PET-MAD-S 1.6 (machine-learned potential) gives cubic LiPF6 (lithium hexafluorophosphate) (space group Fm-3m) a conventional cell volume of 382.6 Å³ and a number of atoms in the cell of 32.

SevenNet-0 (machine-learned potential) predicts that beta-silicon nitride (space group P63/m) has a cell volume (14 atoms) of 148.9 Å³.

DFT-r2SCAN predicts that BaOsN2 (space group P4/mmm) has a unit cell volume (4 atoms) of 65.60 Å³.

DFT-PBEsol gives orthorhombic Ge2Se2SnTe (space group Immm) a unit cell volume (Z = 2) of 295.2 Å³ and a volume per atom of 24.60 Å³.

DFT-r2SCAN gives orthorhombic Ga5HfMoNi (space group Pmm2) a cell volume of 122.2 Å³ and a number of atoms in the cell of 8.

DFT-r2SCAN predicts that L12 AgPt3 has a conventional cell volume (4 atoms) of 62.60 Å³ and a volume per atom of 15.65 Å³.

DFT-PBEsol predicts that rhombohedral Al4As4CaSe (space group R3m) has a unit cell volume (hexagonal axes, 30 atoms) of 738.6 Å³.

r2SCAN+U gives TlAl7Cr7HfSb8O48 (space group C2) a conventional cell volume (Z = 2) of 1485 Å³.